Calculated properties

* Ca2Al2O5 (space group Fmmm), F on O's site, site 8f at 0.25 0.25 0.25: r2SCAN with HSE06 band edges (remark: further charges may be stable) ε(+/−) − E_v 4.93 eV, E_c − ε(+/−) 0.23 eV
* kesterite Cu2ZnSnSe4 (space group I-4), Zn antisite on the Sn site (Zn_Sn), at the allowed chemical potentials that minimize its formation energy: r2SCAN with HSE06 band edges (remark: further charges may be stable) defect formation energy with E_F halfway between the VBM and CBM 1.27 eV
* Al2VS4 (space group C2/m): r2SCAN Néel temperature T_N 105 K, T_MFA 360 K, Curie–Weiss temperature -339 K
* CuAu-type NbIr: PBEsol (remark: doubtful: two programs disagree under PBEsol) real refractive index (589 nm) 4.284
* MnGeO4 (100) (space group I41md): r2SCAN+rVV10 E_vac − E_VBM (semilocal DFT) 8.07 eV, surface semilocal EA 6.67 eV
* BaYCuTe3 (space group P21/m): r2SCAN+rVV10 shifted to the HSE06 gap n_∞ 2.75, optical dielectric constant 7.55, real refractive index (589 nm) 3.14, Δn(λ → ∞) 0.126, refractive-index anisotropy at 589 nm 0.280, direct absorption onset at α = 1 μm⁻¹ 1.96 eV
* Cs4B6Sb11 (space group F23), temperature: 300: Boltzmann equation in r2SCAN average frequency-normalised phonon broadening at room temperature at the r2SCAN level 3.4 %
* Ba5In4Te4S7 (space group Imm2), calculated at 600 K: r2SCAN+rVV10 median mean free path of heat-carrying phonons 8.6 nm, v_median of heat-carrying phonons 1.5 km s⁻¹, median lifetime of heat-carrying phonons 5.4 ps
* ScZn (space group Pnma): r2SCAN average QTAIM atomic volume of Sc 12.7 Å3, average QTAIM atomic volume of Zn 24.0 Å3
* Nb4AuC2Se (space group P-6m2): r2SCAN Nb 4d contribution to N(E_F) in states per eV per Nb atom 0.73, Au 5d contribution to N(E_F) in states per eV per Au atom 0.14, C 2p contribution to N(E_F) in states per eV per C atom 0.069, Se 4p contribution to N(E_F) in states per eV per Se atom 0.14
* CuInSeS (space group Cc), N replacing Se (N_Se): r2SCAN with HSE06 band edges ε(0/−) − E_v 0.05 eV, E_c − ε(0/−) 0.95 eV
* NiV2S4 (100) (space group C2/m), half a layer of Ni termination above S: r2SCAN vacuum work function 5.0 eV